At the r2SCAN+rVV10 level, orthorhombic GeS2 (Fdd2) (at 300 kelvin) shows a cutoff frequency for 50% of the phonon heat transport of 31 cm^-1 and a cutoff frequency for 90% of the phonon heat transport of 189 cm^-1.
At the r²SCAN level, Ca2NbWN5 (Cmc21) (at 600 kelvin) shows a cutoff frequency for 50% of the phonon heat transport of 75 cm^-1 and a cutoff frequency for 90% of the phonon heat transport of 240 cm^-1.
According to r2SCAN+rVV10, ZnMnTeSe (R3m) (at 300 kelvin) has a cutoff frequency for 50% of the phonon heat transport of 35 cm^-1 and a cutoff frequency for 90% of the phonon heat transport of 76 cm^-1.
According to r²SCAN, Sr4SnO6 (R-3c) (at 600 K) has a cutoff frequency for 50% of the phonon heat transport of 59 cm^-1 and a cutoff frequency for 90% of the phonon heat transport of 235 cm^-1.
At the r²SCAN level, SrMgB2O5 (P21/c) (at 600 K) shows a cutoff frequency for 50% of the phonon heat transport of 65 cm^-1 and a cutoff frequency for 90% of the phonon heat transport of 300 cm^-1.
According to r²SCAN, Co4SnSe8 (F-43m) (at 300 kelvin) has a cutoff frequency for 50% of the phonon heat transport of 45 cm^-1 and a cutoff frequency for 90% of the phonon heat transport of 78 cm^-1.
According to r²SCAN, SrAlIO6 (P-31c) (at 300 kelvin) has a cutoff frequency for 50% of the phonon heat transport of 76 cm^-1 and a cutoff frequency for 90% of the phonon heat transport of 186 cm^-1.
According to r2SCAN+U, perovskite SmTiO3 (at 300 kelvin) has a cutoff frequency for 50% of the phonon heat transport of 62 cm^-1 and a cutoff frequency for 90% of the phonon heat transport of 259 cm^-1.
At the r²SCAN level, Ba2Cd(BO3)2 (C2/m) (at 600 kelvin) shows a cutoff frequency for 50% of the phonon heat transport of 48 cm^-1 and a cutoff frequency for 90% of the phonon heat transport of 235 cm^-1.
According to r²SCAN, Mn2CrSe3S (Cm) (at 600 kelvin) has a cutoff frequency for 50% of the phonon heat transport of 54 cm^-1 and a cutoff frequency for 90% of the phonon heat transport of 119 cm^-1.
According to r²SCAN, Hf3Si2 (P4/mbm) (at 300 kelvin) has a cutoff frequency for 50% of the phonon heat transport of 83 cm^-1 and a cutoff frequency for 90% of the phonon heat transport of 121 cm^-1.
According to r²SCAN, orthorhombic MgSnN2 (at 300 kelvin) has a cutoff frequency for 50% of the phonon heat transport of 64 cm^-1 and a cutoff frequency for 90% of the phonon heat transport of 132 cm^-1.
At the r²SCAN level, Mn3B4 (Immm) (at 600 kelvin) shows a cutoff frequency for 50% of the phonon heat transport of 131 cm^-1 and a cutoff frequency for 90% of the phonon heat transport of 211 cm^-1.
According to r2SCAN+U, HfV2F8 (C2/m) (at 300 kelvin) has a cutoff frequency for 50% of the phonon heat transport of 52 cm^-1 and a cutoff frequency for 90% of the phonon heat transport of 179 cm^-1.
At the r2SCAN+U level, layered LiCrO2 (R-3m) (at 600 K) shows a cutoff frequency for 50% of the phonon heat transport of 173 cm^-1 and a cutoff frequency for 90% of the phonon heat transport of 479 cm^-1.
At the r²SCAN level, AgAsSeO6 (P312) (at 300 K) shows a cutoff frequency for 50% of the phonon heat transport of 172 cm^-1 and a cutoff frequency for 90% of the phonon heat transport of 383 cm^-1.
According to r²SCAN, Ba3Ir2O9 (R-3c) (at 600 K) has a cutoff frequency for 50% of the phonon heat transport of 42 cm^-1 and a cutoff frequency for 90% of the phonon heat transport of 155 cm^-1.
According to r²SCAN, Tm2Ru2O7 (Fd-3m) (at 300 K) has a cutoff frequency for 50% of the phonon heat transport of 50 cm^-1 and a cutoff frequency for 90% of the phonon heat transport of 194 cm^-1.
According to r2SCAN+U, FeInF6 (P-31c) (at 300 kelvin) has a cutoff frequency for 50% of the phonon heat transport of 54 cm^-1 and a cutoff frequency for 90% of the phonon heat transport of 119 cm^-1.
At the r2SCAN+rVV10 level, BaCa5Te6 (C2/m) (at 600 kelvin) shows a cutoff frequency for 50% of the phonon heat transport of 38 cm^-1 and a cutoff frequency for 90% of the phonon heat transport of 80 cm^-1.
At the r²SCAN level, Ba7Pd(BO3)6 (R-3) (at 600 kelvin) shows a cutoff frequency for 50% of the phonon heat transport of 39 cm^-1 and a cutoff frequency for 90% of the phonon heat transport of 113 cm^-1.
At the r²SCAN level, In7GaO12 (C2/c) (at 600 K) shows a cutoff frequency for 50% of the phonon heat transport of 57 cm^-1 and a cutoff frequency for 90% of the phonon heat transport of 131 cm^-1.
According to r²SCAN, RbBe2PH2 (Cmcm) (at 300 K) has a cutoff frequency for 50% of the phonon heat transport of 148 cm^-1 and a cutoff frequency for 90% of the phonon heat transport of 499 cm^-1.
At the r²SCAN level, Li4NCl (R-3m) (at 300 K) shows a cutoff frequency for 50% of the phonon heat transport of 92 cm^-1 and a cutoff frequency for 90% of the phonon heat transport of 303 cm^-1.